First-principles data

Q: What does r2SCAN meta-GGA give for CaO₃Se [P2₁/m, No. 11]?
A: The electron density of states mass is 3.5 m_e, the effective density of conduction states at 300 K is 1.6e+20 per cm³, the distance to the next conduction band is 0.72 eV, the hole mass is 1.8 m_e, the hole density of states mass is 7.1 m_e and the effective density of valence states at 300 K is 4.7e+20 per cm³.

Q: What does HSE06 hybrid DFT give for Rb3Ba2PaS6 [C2/m]?
A: The theoretical least direct gap is 3.36 eV, the theoretical band gap with spin-orbit coupling is 3.26 eV and the theoretical least direct gap with spin-orbit coupling is 3.26 eV.

Q: What does r2SCAN meta-GGA give for PtSr₂Zn₂ [C2/m, No. 12]?
A: The interband ε2 (0.5 eV) is 65, the interband ε2 (0.75 eV) is 42, the interband ε2 (1 eV) is 30, the interband ε2 (1.25 eV) is 21, the interband ε2 (1.5 eV) is 16 and the interband ε2 (2 eV) is 11.

Task: estimate the r²SCAN+SOC result for CoFeHf₂ [P4/mmm, No. 123].
Answer: spin magnetisation 0.22 T

Task: estimate the r²SCAN+D3(BJ) result for HfS₆SnTi [Cm, No. 8].
Answer: hole mass (harmonic mean over directions) 0.901 m_e

Q: What does r2SCAN meta-GGA give for a (100)-oriented surface of Al₁₂W [Im3̄, No. 204] (4 Al termination above WAl₄)?
A: The surface energy is 1.3 J/m2.

Q: What does r²SCAN+D3(BJ)-ATM give for CSn [P3m1, No. 156] ((0001) biaxial strain, ε = +2.4%)?
A: The theoretical smallest direct gap is 0.725 eV.

Q: What does r²SCAN+rVV10 give for NbOF3 [Cmcm]?
A: The vibrational free energy (50 K) is 60 meV/atom, the vibrational free energy (100 K) is 58 meV/atom, the vibrational free energy (200 K) is 46 meV/atom, the vibrational free energy (298 K) is 26 meV/atom, the vibrational free energy (600 K) is -72 meV/atom and the vibrational free energy (1000 K) is -258 meV/atom.

Task: estimate the optPBE-vdW result for Ca₂Ge₃LaPdPt₂ [Amm2, No. 38].
Answer: volume 21 Å³/atom

Q: What does r2SCAN meta-GGA give for CuGe₄Ni₂ [R3̄m, No. 166]?
A: The electrons per atom (filled shells, Ni 3d) is 8.9, the band centre from the Fermi level (filled shells, Ni 3d) is -2.66 eV, the electrons per atom (filled shells, Cu 3d) is 9.7, the band centre from the Fermi level (filled shells, Cu 3d) is -3.56 eV, the electrons per atom (filled shells, Ge 4s) is 1.5 and the band centre from the Fermi level (filled shells, Ge 4s) is -8.86 eV.

Task: estimate the r²SCAN+rVV10 result for Cs₄Sb₂Zn [R3̄m, No. 166].
Answer: energy above hull 0.0 meV/atom, cohesive energy 2.07 eV/atom, density 3.88 g/cm³ and formation energy with spin-orbit coupling -0.588 eV/atom

Task: estimate the PBEsol+SOC result for Al₂IrV [Fm3̄m, No. 225].
Answer: density of states within about 0.2 eV of the Fermi level 0.539 states/eV per atom, largest spin moment on one atom 2.123 μB and largest orbital moment on one atom, in size 0.040 μB

Q: What does r²SCAN+rVV10 give for Br₂CaIRb [P4mm, No. 99]?
A: The field gradient Vzz (Br) is 8.22 ×10²¹ V/m², the field gradient's asymmetry (Br) is 0.06, the quadrupole coupling size (Br) is 61.3 MHz and the highest NQR line (Br) is 30.7 MHz.

Q: What does r2SCAN meta-GGA give for Ru2ZnGa2 [P4/mbm]?
A: The colour CIELAB (L*) is 73, the colour CIELAB (a*) is 4, the colour CIELAB (b*) is 3 and the colour CIELAB (C*) is 5.

Q: What does vdW-DF give for HgMg₂S₂Te [Imm2, No. 44]?
A: The electron effective mass is 0.18 m_e.

Task: estimate the r²SCAN+rVV10 with HSE06 band edges result for cubic hafnium oxide (111)/calcium selenide (100).
Answer: valence offset (film less substrate) -2.60 eV and conduction offset (film less substrate) -0.01 eV

Q: What does r²SCAN+U give for EuFe2Br8 [C2/m]?
A: The mean spins with what they induce (Eu) is 6.91 μB and the mean spins with what they induce (Fe) is 4.94 μB.

Task: estimate the HSEsol result for H₃InO₃ [R3̄, No. 148].
Answer: formation energy -1.4 eV/atom
When H3InO3 (Im-3) is measured, the formation enthalpy is -895 kJ/mol (298 K).

Q: What does HSE06 hybrid DFT give for a F substitutional on O in cubic Dy₂O₃ (remark: further charges may be stable)?
A: The zero phonon line (hole capture at charge 0) is 5.03 eV, the relaxation energy (hole capture at charge 0) is 1.22 eV, the mean phonon energy (hole capture at charge 0) is 47 meV, the lower bound on the Huang Rhys factor (hole capture at charge 0) is 25.7, the classical barrier to nonradiative capture (hole capture at charge 0) is 2.98 eV and the emission peak if radiative (hole capture at charge 0) is 3.81 eV.

Task: estimate the r²SCAN+SOC result for F₇Li₄Rh [F4̄3m, No. 216].
Answer: valence split off energy 0.24 eV, valence spin splitting 15 meV, valence spin splitting coefficient α 0.06 eV Å and conduction spin splitting 0.00 meV

Task: estimate the r²SCAN+rVV10 with HSE06 band edges result for interstitial P in CuPt-ordered AsIn₂P.
Answer: transition level above valence band (+2/+1) 0.06 eV, transition level below conduction band (+2/+1) 0.77 eV, transition level above valence band (+1/0) 0.24 eV and transition level below conduction band (+1/0) 0.59 eV

Q: What does r²SCAN+rVV10 give for IrSiSr₂ [R3m, No. 160]?
A: The colour CIELAB (L*) is 75, the colour CIELAB (a*) is -10, the colour CIELAB (b*) is 4 and the colour CIELAB (C*) is 11.

Q: What does r2SCAN meta-GGA give for InNb₄Rh₅ [P4/mmm, No. 123]?
A: The electrons per atom (filled shells, In 5p) is 2.1 and the band centre from the Fermi level (filled shells, In 5p) is -4.07 eV.

Q: What does HSE06 hybrid DFT give for Zr4PdHg [P4/mmm]?
A: The lowest optical phonon at the zone centre (negative if imaginary) is 71.06 cm⁻¹.

Task: estimate the r²SCAN+rVV10 result for BaBr₅CsLi₂ [P4/mmm, No. 123].
Answer: distance to the next valence band 0.00 eV

Q: What does r2SCAN meta-GGA give for BaO₉Ti₄ [Pmmn, No. 59]?
A: The Frohlich mass (hole) is 6.0 m_e and the Frohlich mass (electron) is 3.0 m_e.

Task: estimate the r2SCAN meta-GGA result for ZrNi9Zn2 [P4/mmm].
Answer: width of hyperbolic range 0.00 eV and mean interband ε2 from 800 to 2500 nm 51

Q: What does HSE06+D3 give for CF₃I₃Si [C2/m, No. 12]?
A: The theoretical band gap is 4.1 eV.

Task: estimate the Boltzmann equation in r²SCAN, with Mg's mass set to 100 result for γ-GeMg₂O₄ (temperature: 300, mass of: Mg, mass: 100.0).
Answer: share of the lattice thermal conductivity that is tunnelling between modes at 300 K by the Boltzmann equation in r2SCAN, with one element's mass changed 1.42 %, share of the heat-carrying phonons' scattering that is by four-phonon collisions at 300 K by the Boltzmann equation in r2SCAN, with one element's mass changed 4.2 %, free path beyond which half of the heat is carried at 300 K by the Boltzmann equation in r2SCAN, with one element's mass changed 219.5 nm, lattice thermal conductivity along a at 300 K by the Boltzmann equation in r2SCAN, with one element's mass changed 23.68 W/(m K), lattice thermal conductivity along b at 300 K by the Boltzmann equation in r2SCAN, with one element's mass changed 23.68 W/(m K) and lattice thermal conductivity along c at 300 K by the Boltzmann equation in r2SCAN, with one element's mass changed 23.68 W/(m K)

Q: What does r2SCAN meta-GGA give for Sc4NiZn [F-43m]?
A: The plasma frequency is 1.31 eV, the rms Fermi velocity is 1.10 ×10⁵ m/s, the resistivity times mean free path is 35.6 ×10⁻¹⁶ Ω m² and the spin polarisation of current is -16 %.

Q: What does r2SCAN meta-GGA give for a (011̄2)-oriented surface of BiS₃Sc [R3c, No. 161]?
A: The surface energy is 0.4 J/m2.

Q: What does r²SCAN+U give for AgMnO₄P [P1̄, No. 2]?
A: The elastic constant (C44) is 33.2 GPa, the elastic constant (C55) is 20.7 GPa, the elastic constant (C66) is 21.4 GPa, the elastic constant (C14) is 10.9 GPa, the elastic constant (C15) is -11.6 GPa and the elastic constant (C16) is 7.2 GPa.